{"compound": "AcCuF6", "space_group": "C2/m, #12", "method": "HISS", "largest spin moment on one atom [μB]": 1.362}
{"compound": "MnGa2S4", "space_group": "I-4", "system": "+3% biaxial strain in the (001) plane", "method": "rVV10+U", "largest spin moment on one atom [μB]": 4.536}
{"compound": "Ta2VO6", "space_group": "C2/m, #12", "method": "rSCAN", "largest spin moment on one atom [μB]": 2.647}
{"compound": "AgNi2AlO4", "space_group": "I-42m, #121", "method": "PBEsol+SOC", "largest spin moment on one atom [μB]": 1.494, "largest orbital moment on one atom, in size [μB]": 0.175}